Within r²SCAN, SnGaRh2Ba [I4mm] is found to have a mean interband ε2 from 800 to 2500 nm of 24. Li6TlNbO6 [R-3m] was studied in r²SCAN, where its electron density of states mass equals 2.2 m_e, its effective density of conduction states at 300 K equals 8.2e+19 per cm³, its distance to the next conduction band equals 0.08 eV, its hole mass equals 1.7 m_e, its hole density of states mass equals 6.8 m_e and its effective density of valence states at 300 K equals 4.4e+20 per cm³. Cu4Pd [I4/m] (uniaxial [001] strain of +2.25%) was studied in OFR2, where its density of states within about 0.2 eV of the Fermi level equals 0.323 states/eV per atom, its energy relative to the unstrained cell equals 1.586 meV/atom and its uniaxial stress, positive in tension equals 1.830 GPa. Within r²SCAN, WV2Ti [Fm-3m] is found to have a shear modulus of 64.1 GPa, a Young's modulus of 170 GPa, a Poisson ratio of 0.33, a density of 9.23 g/cm³, a hydrostatic bulk modulus of 162 GPa and a universal anisotropy index of 0.10.